First-principles data

When monoclinic InO2Ta (P2_1/m) is calculated with DFT-r2SCAN, the unit cell volume is 1401 Å³ and the number of atoms in the cell is 80. We ran MACE-MPA-0 (machine-learned potential) on tetragonal C3W4 (I4/mmm) and found that its cell volume V is 158.5 Å³ and its number of atoms in the cell is 14. We ran r2SCAN+rVV10 on orthorhombic AsSc2Si (Cmcm) and found that its unit cell volume is 308.5 Å³ and its number of atoms in the cell is 16. When ZrAu (P4/nmm) is calculated with SevenNet-0 (machine-learned potential), the volume of the unit cell (4 atoms) is 82.26 Å³. When orthorhombic B5P6Sb (Amm2) is calculated with GFN1-xTB (tight binding), the unit cell volume (Z = 2) is 409.3 Å³. We ran PBE+U on trigonal CsO8Se2V (P321) and found that its conventional cell volume (12 atoms) is 227.0 Å³. We ran DFT-r2SCAN on tetragonal SbVW (I4/mmm) and found that its unit cell volume (12 atoms) is 234.8 Å³. When CsCl-type AlY is calculated with DFT-HSE06, the unit cell volume is 46.59 Å³ and the number of atoms in the cell is 2. When BNbO4 (F-43m) is calculated with DFT-r2SCAN, the unit cell volume is 438.5 Å³, the number of formula units Z is 4 and the volume per atom is 18.27 Å³. When CsCl-type ITl (Pm-3m) is calculated with DFT-PBE, the unit cell volume (2 atoms) is 78.68 Å³. We ran DFT-HSE06 on BaCu2GeS4 (P3121) and found that its unit-cell volume (Z = 3) is 526.3 Å³ and its volume per atom is 21.93 Å³. We ran DFT-PBE on orthorhombic Li2NbO6Sb (Amm2) and found that its cell volume is 292.9 Å³ and its number of formula units Z is 2.